CaMgSn6 (P4/mmm, no. 123) by DFT (r2SCAN) => plasma frequency 5.76 eV, rms Fermi velocity 9.52 ×10⁵ m/s, resistivity times mean free path 15.4 ×10⁻¹⁶ Ω m², lowest plasma frequency 5.73 eV, highest plasma frequency 5.81 eV, resistivity times mean free path along best axis 15.1 ×10⁻¹⁶ Ω m²
Cu2Te3 (C2/m), (001) surface by DFT (r2SCAN) => surface energy 0.17 J/m2
half-Heusler AlLiSi by Boltzmann equation in r2SCAN => share of the lattice thermal conductivity that is tunnelling between modes at 300 K by the Boltzmann equation in r2SCAN 1.00 %, ratio of the best direction's lattice thermal conductivity to the worst's at 300 K by the Boltzmann equation in r2SCAN 1.00, lattice thermal conductivity in its worst direction at 300 K by the Boltzmann equation in r2SCAN 20.19 W/(m K), mean width of the phonons, as a share of their frequency, at 300 K by the Boltzmann equation in r2SCAN 0.70 %, mean lattice thermal conductivity in r2SCAN at 300 K 20.19 W/(m K)
LiY2AgTe4 (P2/m) by r2SCAN+rVV10 shifted to the HSE06 gap => refractive index at long wavelengths 2.91, electronic permittivity 8.46, refractive index at 589 nm 3.41, birefringence at long wavelengths 0.102, birefringence at 589 nm 0.251, onset of direct absorption at 1 per μm 2.36 eV
S3Sc2 (P-1, no. 2), scandium monovacancy, lattice site 2i, frac. coords [0.33, 0.75, 0.75] by hybrid DFT (HSE06) => transition level above valence band (-1/-3) 0.74 eV, transition level below conduction band (-1/-3) 1.49 eV
fcc cobalt(110)/hexagonal Nb3S4(10-10) stack by r2SCAN+rVV10 => work of separation 2.22 J/m², shortest distance across 2.15 Å, contact potential -0.373 eV
MnP4 (Cc, no. 9), substitutional arsenic impurity at the phosphorus site, at (0.2, 0.25, 0.44), Wyckoff 4a by r2SCAN with HSE06 band edges => unpaired electrons (charge 0) 0.00, unpaired electrons (charge -1) 1
Y3Si6N11 (P4bm) by DFT (r2SCAN) => largest Pockels coefficient 1.92 pm/V, largest n3r 20.8 pm/V, largest n3r over the permittivity along the field 1.91 pm/V
CaLa2B10O19 (C2), at 600 K by DFT (r2SCAN) => median free path (heat carriers) 16 nm, median speed (heat carriers) 3.3 km/s, median lifetime (heat carriers) 4.1 ps
TaFe4Sn (F-43m) by DFT (r2SCAN) => states at the Fermi level 0.24 per eV per atom
HNaSeZn (R-3m, no. 166) by DFT (r2SCAN) => rms displacement along one axis at 0 K (Na) 0.077 Å, rms displacement along one axis at 0 K (Zn) 0.050 Å, rms displacement along one axis at 0 K (H) 0.150 Å, rms displacement along one axis at 0 K (Se) 0.046 Å
O8Pb2TeU (001) (P21/c, no. 14), film 7.9 angstroms in thickness by DFT-PBEsol => surface energy 0.60 J/m2
hexagonal lithium phosphide (0001)/hafnium oxide (010) [Pbca] stack by r2SCAN+rVV10 => work of separation 1.11 J/m², shortest distance across 1.75 Å, interface dipole -1.42 eV
GePt2SiTi2 (R3m, no. 160) by DFT (r2SCAN) => lowest optical phonon at the zone centre (negative if imaginary) 91.72 cm⁻¹, mean electronic relative permittivity 16.87, long-wavelength refractive index (mean over directions) 4.107
MnN4ReSr2 (Pmmn, no. 59) by hybrid DFT (HSE06) => calculated band gap 0.25 eV
Cl3O6Pr3W (P63/m, no. 176), 300 K by DFT (r2SCAN) => cubic forces at classical thermal displacements percent of harmonic 14, four phonon percent of heat carrying phonons scattering 5, tunnelling percent of conductivity 9